We ran r2SCAN+U on rhombohedral MnTi2(PO4)3 in R-3c and found that its magnetization is 0.21 T.
When a Cd-on-Mg antisite defect (Cd_Mg) in orthorhombic MgCd3Te4 in Amm2 (optimal growth conditions for forming the defect) is calculated with r2SCAN+rVV10 with HSE06 band edges, the midgap formation energy is -0.01 eV.
We ran r2SCAN+rVV10 on monoclinic AgZnInSe3 in Cm and found that its specific isochoric heat capacity cv at T = 298 K is 0.273 kJ/(kg K).
We ran r2SCAN+rVV10 shifted to the HSE06 gap on triclinic NpSe4Cl6 in P-1 and found that its refractive index for 589 nm light polarised at an angle of 13° to the a-axis is 2.01, its refractive index at 20° from [001] at a wavelength of 589 nm is 2.28 and its refractive index n at 37° from [010] (λ = 589 nm) is 2.79.